DFT results

- La1 Li4 Te4 in P3̄m1: r2SCAN+D4 magnetic moment 0.0 μB/atom
- Fe7Pd in I4/mmm, on the lattice of Fe7Ni: DFT-LDA magnetic moment 1.8 μB/atom
- As2 Gd1 Th1 in R3̄m: r2SCAN meta-GGA (remark: the magnetic order is undecided) magnetic moment 0.0 μB/atom
- Br1 Ca2 I1 Te1 in R3m: r2SCAN+rVV10 magnetic moment 0.0 μB/atom
- S1 Ti1 Y1 in P4/nmm: TM magnetic moment 0.2 μB/atom
- Eu1 Na1 O8 Se2 in P1̄: r2SCAN meta-GGA magnetic moment 0.5 μB/atom
- Pd2MnSn in Fm-3m: LAK magnetic moment 1.1 μB/atom [experiment: saturation moment per atom 1.05 μB (ground state)]
- Sr6In2O in Fm-3m: r2SCAN meta-GGA magnetic moment 0.1 μB/atom
- CaNiAl9 in P63/mmc: r2SCAN meta-GGA magnetic moment 0.0 μB/atom
- WMoO6 in P212121: HSE06 hybrid DFT magnetic moment 0.0 μB/atom
- Be1 Cu13 O1 in P3̄m1: r2SCAN meta-GGA magnetic moment 0.0 μB/atom
- La3 Np2 O10 in P1̄: r2SCAN+U magnetic moment 0.2 μB/atom
- Y2CoNi4Si3 in P-4m2, -1% uniaxial strain along [100]: SOGGA magnetic moment 0.2 μB/atom
- Ca2 Cu1 O3 in Immm: RPBE (remark: in its own antiferromagnetic order) magnetic moment 0.0 μB/atom
- K2 Np1 Pa1 Te4 in P2/m: r2SCAN+rVV10 magnetic moment 0.8 μB/atom
- Al1 Ni7 in I4/mmm: r2SCAN meta-GGA magnetic moment 0.4 μB/atom